First-principles data

| Crystal | Space group | Method | Remark | Result |
|---|---|---|---|---|
| GdCuSi | P4/nmm | DFT-PBEsol | another spin order may be lower | net magnetic moment 7.22 μB per formula unit |
| La2MnRh3P4 | P-4m2 | DFT-r2SCAN | - | total spin moment 0.00 μB/formula unit |
| LiZrCl3 | P-6 | r2SCAN+D4 | - | net magnetisation per formula unit 0.00 μ_B |
| monoclinic AgAu₂CsS₂ | C2/m, No. 12 | r2SCAN+rVV10 | - | total spin moment per formula unit 0.00 μB |
| tetragonal AgS₂Y | I4₁md, No. 109 | DFT-HSE06 | - | net magnetisation per formula unit 0.00 μ_B |
| alpha-CuI₂O₆ | - | r2SCAN+rVV10 | - | net magnetic moment 0.00 μB per formula unit |
| orthorhombic CuInS₄Sn | Imma, No. 74 | DFT-r2SCAN | - | magnetic moment 0.00 μB/formula unit |
| triclinic Mg₂O₆VW | P1, No. 1 | r2SCAN+U+rVV10 | - | total magnetic moment 3.0 μB per formula unit |
| trigonal GeO₈Sn₃ | P3₂21, No. 154 | DFT-r2SCAN | - | total spin moment per formula unit 0.00 μB |
| ZrIrCo4 | F-43m | DFT (LDA) | another spin order may be lower | net magnetic moment 5.51 μB/formula unit |
| Sr3FeTa2O9 | C2/m | r2SCAN+U | - | total spin moment per formula unit 0.00 μB |
| cubic Ba₂IrO₆Zr | Fm3̄m, No. 225 | DFT-r2SCAN | - | net magnetic moment 1.0 μB/formula unit |
| hexagonal AgPd₃ | P6₃/mmc, No. 194 | DFT-r2SCAN | the magnetic order is undecided | magnetic moment 0.65 μB per formula unit |
| orthorhombic Al₂MnNi | Pmma, No. 51 | DFT-r2SCAN | the magnetic order is undecided | magnetic moment 0.00 μB per formula unit |
| tetragonal MgP₄Zn | P4₁, No. 76 | LAK | - | total spin moment per formula unit 0.00 μB |
| tetragonal Al₅TiY₄ | P4/mmm, No. 123 | DFT (LDA) | another spin order may be lower | total magnetic moment 0.69 μB/formula unit |
| rhombohedral Cl₁₂GePu₇ | R3̄, No. 148 | r2SCAN+U | - | total spin moment per formula unit 40.0 μB |
| hexagonal B₄CrMn | P6/mmm, No. 191 | DFT-r2SCAN | - | net magnetisation per formula unit 0.67 μ_B |
| KCu2PO4 | I4/mcm | DFT-HSE06 | - | total magnetic moment 0.00 μB/formula unit |
| monoclinic FeMo₅ | C2/m, No. 12 | MS0 | another spin order may be lower | magnetic moment per formula unit 2.28 μB |
| tetragonal Cl₆CrMn₂ | P4₂/mnm, No. 136 | r2SCAN+U | - | total spin moment per formula unit 0.00 μB |
| Gd3Ga5O12 | Ia-3d | DFT-r2SCAN | the magnetic order is undecided | net moment per formula unit 0.00 μB |
| tetragonal Co₄Fe₃Ga | P4/mmm, No. 123 | optB86b-vdW+SOC | - | total spin moment 14.18 μB per formula unit |
| hexagonal Br₃I₄SeTa₃ | P6₃mc, No. 186 | r2SCAN+rVV10 | - | total spin moment per formula unit 0.00 μB |